akimotoite (MgSiO3) | DFT-HSE06 | elastic stiffness c33: 375 GPa | elastic stiffness c44: 106 GPa | elastic stiffness c66: 156 GPa; vs expt.: C33 = 382 GPa (ilmenite, single crystal), C44 = 106 GPa (ilmenite, single crystal), C66 = 152 GPa (ilmenite, single crystal)
TiCu3Ga4 in P4/mmm | DFT-PBEsol | elastic stiffness c33: 146.3 GPa | elastic stiffness c44: 34.81 GPa | polycrystalline Poisson's ratio ν (Hill average): 0.364 | v_L (polycrystal): 4.717 km s⁻¹ | transverse acoustic velocity v_T in polycrystalline form: 2.179 km s⁻¹ | Debye temperature from elastic wave velocities: 305.3 K
ilmenite-type SnMgO3 | DFT-PBEsol | elastic stiffness c33: 228.9 GPa | elastic stiffness c44: 72.22 GPa | polycrystalline Poisson's ratio ν (Hill average): 0.280 | v_L (polycrystal): 6.782 km s⁻¹ | transverse acoustic velocity v_T in polycrystalline form: 3.751 km s⁻¹ | Debye temperature from elastic wave velocities: 553.8 K
CaAuPdGe2 in I-4m2 | DFT-PBEsol | elastic stiffness c33: 149.2 GPa | elastic stiffness c44: 26.76 GPa | polycrystalline Poisson's ratio ν (Hill average): 0.373 | v_L (polycrystal): 3.885 km s⁻¹ | transverse acoustic velocity v_T in polycrystalline form: 1.748 km s⁻¹ | Debye temperature from elastic wave velocities: 219.2 K